NaTiO(PO4) (P21/c) (at 300 K) was studied in r2SCAN meta-GGA, where its phonon frequency at 50% of cumulative κ_lat (grain size 100 nm) equals 141 cm^-1 and its phonon frequency at 90% of cumulative κ_lat (grain size 100 nm) equals 716 cm^-1.